DFT results

We ran r2SCAN+rVV10 on amorphous silicon aluminum oxynitride (Si0.7Al0.3O1.105N0.497) (remark: a learned potential made the glass; this method failed its lab check; its conductivities tend to be low) and found that its Allen-Feldman thermal conductivity at 300 K is 1.17 W/(m K) and its thermal diffusivity at 300 K is 0.567 mm²/s.
We ran r2SCAN+rVV10 on amorphous Hf30Zr25Ti23Al22 oxide (remark: a learned potential made the glass; this method failed its lab check; its conductivities tend to be low) and found that its Allen-Feldman thermal conductivity at 300 K is 0.954 W/(m K) and its thermal diffusivity at 300 K is 0.373 mm²/s.
We ran r2SCAN+rVV10 on amorphous TeO2-B2O3 (molar ratio 70:30) (remark: a learned potential made the glass; this method failed its lab check; its conductivities tend to be low) and found that its Allen-Feldman thermal conductivity at 300 K is 0.481 W/(m K) and its thermal diffusivity at 300 K is 0.240 mm²/s.
When amorphous Se0.56As0.21In0.17S0.06 is calculated with r2SCAN+rVV10 (remark: a learned potential made the glass; this method failed its lab check; its conductivities tend to be low), the Allen-Feldman thermal conductivity at 300 K is 0.165 W/(m K) and the thermal diffusivity at 300 K is 0.117 mm²/s.
We ran r2SCAN+rVV10 on amorphous Ge0.36Te0.31Se0.17Sb0.16 (remark: a learned potential made the glass; this method failed its lab check; its conductivities tend to be low) and found that its Allen-Feldman thermal conductivity at 300 K is 0.168 W/(m K) and its thermal diffusivity at 300 K is 0.127 mm²/s.
We ran r2SCAN+rVV10 on amorphous Sb0.57Te0.28Se0.15 (remark: a learned potential made the glass; this method failed its lab check; its conductivities tend to be low) and found that its Allen-Feldman thermal conductivity at 300 K is 0.164 W/(m K) and its thermal diffusivity at 300 K is 0.134 mm²/s.
We ran r2SCAN+rVV10 on amorphous Sb0.53Te0.26Se0.21 (remark: a learned potential made the glass; this method failed its lab check; its conductivities tend to be low) and found that its Allen-Feldman thermal conductivity at 300 K is 0.167 W/(m K) and its thermal diffusivity at 300 K is 0.136 mm²/s.
We ran r2SCAN+rVV10 on amorphous Si64Ba36 oxide (remark: a learned potential made the glass; this method failed its lab check; its conductivities tend to be low) and found that its Allen-Feldman thermal conductivity at 300 K is 0.534 W/(m K) and its thermal diffusivity at 300 K is 0.300 mm²/s.
When amorphous Te0.58Se0.22Ge0.2 is calculated with r2SCAN+rVV10 (remark: a learned potential made the glass; this method failed its lab check; its conductivities tend to be low), the Allen-Feldman thermal conductivity at 300 K is 0.123 W/(m K) and the thermal diffusivity at 300 K is 0.105 mm²/s.
We ran r2SCAN+rVV10 on amorphous Hf58Si25Nb17 oxide (remark: a learned potential made the glass; this method failed its lab check; its conductivities tend to be low) and found that its Allen-Feldman thermal conductivity at 300 K is 0.688 W/(m K) and its thermal diffusivity at 300 K is 0.307 mm²/s.
When amorphous Zr0.5Ti0.3Bi0.2Ox is calculated with r2SCAN+rVV10 (remark: a learned potential made the glass; this method failed its lab check; its conductivities tend to be low), the Allen-Feldman thermal conductivity at 300 K is 0.894 W/(m K) and the thermal diffusivity at 300 K is 0.364 mm²/s.
When amorphous Al0.57Mg0.33Si0.1Ox is calculated with r2SCAN+rVV10 (remark: a learned potential made the glass; this method failed its lab check; its conductivities tend to be low), the Allen-Feldman thermal conductivity at 300 K is 1.39 W/(m K) and the thermal diffusivity at 300 K is 0.572 mm²/s.
We ran r2SCAN+rVV10 on amorphous silicon calcium oxynitride (Si0.81Ca0.19O0.943N0.578) (remark: a learned potential made the glass; the cells have voids; this method failed its lab check; its conductivities tend to be low) and found that its Allen-Feldman thermal conductivity at 300 K is 0.966 W/(m K) and its thermal diffusivity at 300 K is 0.498 mm²/s.
We ran r2SCAN+rVV10 on amorphous Al59Y29Hf12 oxide (remark: a learned potential made the glass; this method failed its lab check; its conductivities tend to be low) and found that its Allen-Feldman thermal conductivity at 300 K is 0.976 W/(m K) and its thermal diffusivity at 300 K is 0.407 mm²/s.
We ran r2SCAN+rVV10 on amorphous In0.88Si0.06Sn0.06Ox (remark: a learned potential made the glass; this method failed its lab check; its conductivities tend to be low) and found that its Allen-Feldman thermal conductivity at 300 K is 0.760 W/(m K) and its thermal diffusivity at 300 K is 0.312 mm²/s.
We ran r2SCAN+rVV10 on amorphous Si62Ca38 oxynitride with 22% N (remark: a learned potential made the glass; this method failed its lab check; its conductivities tend to be low) and found that its Allen-Feldman thermal conductivity at 300 K is 0.872 W/(m K) and its thermal diffusivity at 300 K is 0.439 mm²/s.
We ran r2SCAN+rVV10 on amorphous Ge0.47Se0.29Te0.15Sb0.09 (remark: a learned potential made the glass; this method failed its lab check; its conductivities tend to be low) and found that its Allen-Feldman thermal conductivity at 300 K is 0.188 W/(m K) and its thermal diffusivity at 300 K is 0.132 mm²/s.
When amorphous Si0.55Y0.36Mg0.09Ox is calculated with r2SCAN+rVV10 (remark: a learned potential made the glass; this method failed its lab check; its conductivities tend to be low), the Allen-Feldman thermal conductivity at 300 K is 0.764 W/(m K) and the thermal diffusivity at 300 K is 0.361 mm²/s.
We ran r2SCAN+rVV10 on amorphous boron-nitrogen (80 at.% B and 20 at.% N, 2.949 g/cc) (remark: a learned potential made the glass; the glass is under strong stress; this method failed its lab check; its conductivities tend to be low) and found that its Allen-Feldman thermal conductivity at 300 K is 2.05 W/(m K) and its thermal diffusivity at 300 K is 0.745 mm²/s.
We ran r2SCAN+rVV10 on amorphous Ge22Sb13S44Se21 (remark: a learned potential made the glass; this method failed its lab check; its conductivities tend to be low) and found that its Allen-Feldman thermal conductivity at 300 K is 0.168 W/(m K) and its thermal diffusivity at 300 K is 0.129 mm²/s.
When amorphous C35Si35B30 at 2.308 g/cm³ is calculated with r2SCAN+rVV10 (remark: a learned potential made the glass; this method failed its lab check; its conductivities tend to be low), the Allen-Feldman thermal conductivity at 300 K is 1.02 W/(m K) and the thermal diffusivity at 300 K is 0.522 mm²/s.
We ran r2SCAN+rVV10 on amorphous LaAlOx (La:Al = 56:44) (remark: a learned potential made the glass; this method failed its lab check; its conductivities tend to be low) and found that its Allen-Feldman thermal conductivity at 300 K is 0.754 W/(m K) and its thermal diffusivity at 300 K is 0.352 mm²/s.
We ran r2SCAN+rVV10 on amorphous Si0.71P0.29Ox (remark: a learned potential made the glass; this method failed its lab check; its conductivities tend to be low) and found that its Allen-Feldman thermal conductivity at 300 K is 0.783 W/(m K) and its thermal diffusivity at 300 K is 0.458 mm²/s.
We ran r2SCAN+rVV10 on amorphous Te0.35As0.3Ge0.2Sn0.15 (remark: a learned potential made the glass; this method failed its lab check; its conductivities tend to be low) and found that its Allen-Feldman thermal conductivity at 300 K is 0.157 W/(m K) and its thermal diffusivity at 300 K is 0.117 mm²/s.
We ran r2SCAN+rVV10 on amorphous Ge0.4Se0.38Te0.22 (remark: a learned potential made the glass; this method failed its lab check; its conductivities tend to be low) and found that its Allen-Feldman thermal conductivity at 300 K is 0.155 W/(m K) and its thermal diffusivity at 300 K is 0.117 mm²/s.
We ran r2SCAN+rVV10 on amorphous Al0.63P0.3Si0.07Ox (remark: a learned potential made the glass; this method failed its lab check; its conductivities tend to be low) and found that its Allen-Feldman thermal conductivity at 300 K is 1.03 W/(m K) and its thermal diffusivity at 300 K is 0.476 mm²/s.
We ran r2SCAN+rVV10 on amorphous La64Hf30Zr6 oxide (remark: a learned potential made the glass; this method failed its lab check; its conductivities tend to be low) and found that its Allen-Feldman thermal conductivity at 300 K is 0.762 W/(m K) and its thermal diffusivity at 300 K is 0.340 mm²/s.
We ran r2SCAN+rVV10 on amorphous La35Al33Hf32 oxide (remark: a learned potential made the glass; this method failed its lab check; its conductivities tend to be low) and found that its Allen-Feldman thermal conductivity at 300 K is 0.760 W/(m K) and its thermal diffusivity at 300 K is 0.330 mm²/s.
When amorphous Si89Al11 oxynitride with 65% N is calculated with r2SCAN+rVV10 (remark: a learned potential made the glass; this method failed its lab check; its conductivities tend to be low), the Allen-Feldman thermal conductivity at 300 K is 1.30 W/(m K) and the thermal diffusivity at 300 K is 0.630 mm²/s.
We ran r2SCAN+rVV10 on amorphous Ge21Sb13Te66 (remark: a learned potential made the glass; this method failed its lab check; its conductivities tend to be low) and found that its Allen-Feldman thermal conductivity at 300 K is 0.140 W/(m K) and its thermal diffusivity at 300 K is 0.119 mm²/s.
We ran r2SCAN+rVV10 on amorphous Zr69Si25Hf6 oxide (remark: a learned potential made the glass; this method failed its lab check; its conductivities tend to be low) and found that its Allen-Feldman thermal conductivity at 300 K is 0.919 W/(m K) and its thermal diffusivity at 300 K is 0.383 mm²/s.
We ran r2SCAN+rVV10 on amorphous Si50La39Zr11 oxynitride with 20% N (remark: a learned potential made the glass; this method failed its lab check; its conductivities tend to be low) and found that its Allen-Feldman thermal conductivity at 300 K is 0.652 W/(m K) and its thermal diffusivity at 300 K is 0.318 mm²/s.